Calculated properties

| compound | space group | theory | result |
|---|---|---|---|
| MgNSr3 | Pm-3m, #221 | WC | volume of the unit cell 149.3 Å³; number of formula units Z 1 |
| HfZn8Zr3 | P3m1, #156 | MACE-MPA-0 (machine-learned potential) | unit cell volume 200.8 Å³; number of atoms in the cell 12 |